Simulation summary

Ta5N6 [P6_322, No. 182] / r²SCAN / E_form: -1.31 eV atom⁻¹
71HfO2·21.9Ta2O5·7.1Y2O3 glass / r2SCAN with HSE06's shift (remark: a learned potential made the glass) / theoretical Tauc gap: 4.934 eV / refractive index at 633 nm: 2.105
Pt8ZnB2 [C2/m, No. 12] / r²SCAN / minimum Pt–B interatomic distance: 2.05 Å / minimum Pt–Zn interatomic distance: 2.65 Å
Ag2InGaO4 [C2/m] / QSGW with the vertex / quasiparticle band gap from QSGW including vertex corrections: 2.51 eV / Eg^dir (QSGW + vertex): 2.90 eV
C12H4N2S2 [P-1, No. 2] / HISS / theoretical energy gap: 1.20 eV
DyMoO4Cl [C2/m], Cl vacancy / r2SCAN with HSE06 band edges (remark: further charges may be stable) / number of unpaired electrons (q = +1): 0.00 / number of unpaired electrons (q = 0): 1
V5CrMn6 [Immm, No. 71] / r²SCAN / elastic constant C44: 87.6 GPa / elastic constant C55: 75.9 GPa / elastic constant C66: 89.3 GPa
Ca2MnRuO6 [P2_1/m, No. 11] / r2SCAN+U / magnetic moment at the Mn site: 3.29 Bohr magnetons / magnetic moment at the Ru site: -1.42 Bohr magnetons
NbIr [P4/mmm], -2.4% biaxial strain in the (100) plane, other dimensions held / PBEsol+DMFT / largest local d moment surviving at long times in the paramagnet: 0.084 Bohr magnetons / largest instantaneous d-shell magnetic moment: 1.710 Bohr magnetons / mass enhancement m*/m: 1.069
Rb3Sm2YO6 [C2/m] / r²SCAN / electron occupation of the 2p subshell per oxygen atom: 5.1 / occupied O 2p band centre relative to the VBM: -0.96 eV
C6H5AgN2S [P2_12_12_1, No. 19] / r2SCAN+rVV10 / electron effective mass along c: 6.1 m_0 / electron effective mass me* along the a direction: 7.0 m_0
Cu (001) on top of SnO2 (110) / r2SCAN+rVV10 / interfacial separation: 1.48 Å
Y5Bi3S [P6_3/mcm, No. 193] / r2SCAN+rVV10 / orbital-resolved DOS at EF for Y 4d (eV⁻¹ per Y atom): 0.86 / orbital-resolved DOS at EF for Bi 6s (eV⁻¹ per Bi atom): 0.007 / orbital-resolved DOS at EF for Bi 6p (eV⁻¹ per Bi atom): 0.084 / orbital-resolved DOS at EF for S 3p (eV⁻¹ per S atom): 0.040
InSbS3 [C2/m, No. 12], isolated sheet, 2L / r2SCAN+D3(BJ)-ATM / cleavage energy: 0.23 J m-2
CsVO(PO4) [P2_12_12_1, No. 19] / r2SCAN+U / G: 14.2 GPa / elastic modulus: 36.5 GPa / Poisson ratio (ν): 0.29 / theoretical density: 3.53 g cm⁻³ / bulk modulus of elasticity: 27.7 GPa / A^U: 0.81
SbS2 [C2/m, No. 12] / HSE / theoretical energy gap: 1.72 eV
Hf4C3S [P6_3/mmc, No. 194] / r²SCAN / atomic volume: 13.7 Å^3/atom
RhVSe4 [P-1, No. 2] / HSE / theoretical energy gap: 0.00 eV
AuNb2S6 [C2/m, No. 12] / r2SCAN+rVV10 / theoretical energy gap: 0.00 eV
Sc6Pb5 [Ibam, No. 72] / r²SCAN / average interband dielectric loss factor ε″ over the 800–2500 nm band: 31
Ni2RhPt3 [Cmmm, No. 65] / r²SCAN / average net Bader charge per Ni atom: 0.44 e / average net Bader charge per Rh atom: 0.18 e / average net Bader charge per Pt atom: -0.35 e
9R-barium metasilicate, N at the O position, reduced coordinates (0.5, 0, 0), position 9e / r2SCAN with HSE06 band edges / number of unpaired electrons (q = +1): 2 / number of unpaired electrons (q = 0): 1 / number of unpaired electrons (q = -1): 0.00
Ce2FeIr3Si4 [P-4m2, No. 115] / r²SCAN / atomic volume: 16.7 Å^3/atom
PuSn2F8 [C2/m] / HSE / theoretical energy gap: 2.00 eV